Q: What does r2SCAN give for rhombohedral Ba2Zn17 (space group R-3m, rhombohedral)?
A: The ħω_p is 3.59 eV, the √⟨v_F²⟩ is 5.12 ×10⁵ m/s, the resistivity–mean free path product (ρλ) is 21.4 ×10⁻¹⁶ Ω m², the plasma frequency along the direction where it is lowest is 3.57 eV, the largest principal value of ω_p is 3.62 eV and the product of resistivity and electron mean free path along the most favourable axis is 20.8 ×10⁻¹⁶ Ω m².

Task: estimate the r2SCAN result for orthorhombic Ca11Zn4In9 (space group Cmmm, orthorhombic).
Answer: ħω_p 3.73 eV, √⟨v_F²⟩ 5.61 ×10⁵ m/s, resistivity–mean free path product (ρλ) 22.1 ×10⁻¹⁶ Ω m², plasma frequency along the direction where it is lowest 1.90 eV, largest principal value of ω_p 5.56 eV and product of resistivity and electron mean free path along the most favourable axis 10.8 ×10⁻¹⁶ Ω m²